r2SCAN run on monoclinic PdCa2K3O6 (space group C2/m) finished: energy above the hull (EAH) = 50 meV atom⁻¹, cohesive energy = 4.11 eV per atom, DOS at the Fermi level = 0.61 per eV per atom, bare linear specific-heat coefficient γ_b = 17.3 mJ/(mol K²), crystal density = 3.77 g/cm^3
r2SCAN run on rhombohedral Ga13Ag2 (space group R-3m) finished: energy above the hull (EAH) = 111 meV atom⁻¹, cohesive energy = 2.73 eV per atom, DOS at the Fermi level = 0.31 per eV per atom, bare linear specific-heat coefficient γ_b = 10.9 mJ/(mol K²), crystal density = 6.46 g/cm^3
r2SCAN run on tetragonal Sn4AuPd15 (space group P4/mmm) finished: energy above the hull (EAH) = 18 meV atom⁻¹, cohesive energy = 4.30 eV per atom, DOS at the Fermi level = 0.67 per eV per atom, bare linear specific-heat coefficient γ_b = 31.6 mJ/(mol K²), crystal density = 11.82 g/cm^3, ΔE_f with SOC = -0.400 eV per atom
r2SCAN run on orthorhombic IrNi3 (space group Pmm2) finished: energy above the hull (EAH) = 59 meV atom⁻¹, cohesive energy = 5.22 eV per atom, DOS at the Fermi level = 1.44 per eV per atom, bare linear specific-heat coefficient γ_b = 13.56 mJ/(mol K²), crystal density = 13.09 g/cm^3, ΔE_f with SOC = 0.039 eV per atom
r2SCAN run on Ca5MgZn (space group P4/mmm) finished: energy above the hull (EAH) = 68 meV atom⁻¹, cohesive energy = 1.98 eV per atom, DOS at the Fermi level = 0.65 per eV per atom, bare linear specific-heat coefficient γ_b = 10.78 mJ/(mol K²), crystal density = 1.98 g/cm^3
PBEsol+DMFT run on orthorhombic Fe2ScCP (space group Cmcm) finished: Sommerfeld constant = 7.455 mJ/(mol K²)
r2SCAN run on tetragonal Cu2Gd4O (space group I4/mmm) finished: energy above the hull (EAH) = 87 meV atom⁻¹, cohesive energy = 4.72 eV per atom, DOS at the Fermi level = 0.85 per eV per atom, bare linear specific-heat coefficient γ_b = 14.14 mJ/(mol K²), crystal density = 8.26 g/cm^3
r2SCAN run on rhombohedral Ni6V7 (space group R-3m) finished: energy above the hull (EAH) = 27 meV atom⁻¹, cohesive energy = 4.84 eV per atom, DOS at the Fermi level = 0.90 per eV per atom, bare linear specific-heat coefficient γ_b = 27.7 mJ/(mol K²), crystal density = 7.48 g/cm^3
r2SCAN run on tetragonal AlZnPt2 (space group P4/mmm) finished: energy above the hull (EAH) = 40 meV atom⁻¹, cohesive energy = 4.94 eV per atom, DOS at the Fermi level = 0.21 per eV per atom, bare linear specific-heat coefficient γ_b = 1.96 mJ/(mol K²), crystal density = 14.09 g/cm^3, ΔE_f with SOC = -0.806 eV per atom
r2SCAN run on Nb9Mn2Ge8 (space group Pnma) finished: energy above the hull (EAH) = 44 meV atom⁻¹, cohesive energy = 5.45 eV per atom, DOS at the Fermi level = 0.44 per eV per atom, bare linear specific-heat coefficient γ_b = 19.6 mJ/(mol K²), crystal density = 8.13 g/cm^3
PBEsol+DMFT run on hexagonal PtNbGe (space group P-6m2) finished: Sommerfeld constant = 5.709 mJ/(mol K²)
r2SCAN run on FeB-type NiY finished: vibrational entropy at 50 K = 9.0 J/(mol K), vibrational entropy at 100 K = 29.0 J/(mol K), vibrational entropy at 200 K = 58.6 J/(mol K), vibrational entropy at 298 K = 77.6 J/(mol K), vibrational entropy at 600 K = 111.8 J/(mol K), vibrational entropy at 1000 K = 137.2 J/(mol K)
r2SCAN+U+rVV10 run on trigonal Mn2TlK3Br9 (space group P-3m1) finished: energy above the hull (EAH) = 87 meV atom⁻¹, DOS at the Fermi level = 0.12 per eV per atom, bare linear specific-heat coefficient γ_b = 4.1 mJ/(mol K²), crystal density = 3.93 g/cm^3, ΔE_f with SOC = -1.361 eV per atom
PBEsol+DMFT run on BaCuTeO6 (space group P312), (11-20) surface, 5.1 Å film finished: Sommerfeld constant = 44.010 mJ/(mol K²)
a learned potential, harmonic, at constant volume, without any electrons' part, on a structure that the potential relaxed and DFT didn't run on hexagonal InRhZr (space group P-62m) finished: MLIP harmonic C_V(298 K) = 71.7 J/(mol K)
r2SCAN run on tetragonal ZnRu2Ti3 (space group P4/mmm) finished: energy above the hull (EAH) = 18 meV atom⁻¹, cohesive energy = 5.31 eV per atom, DOS at the Fermi level = 0.19 per eV per atom, bare linear specific-heat coefficient γ_b = 2.76 mJ/(mol K²), crystal density = 7.76 g/cm^3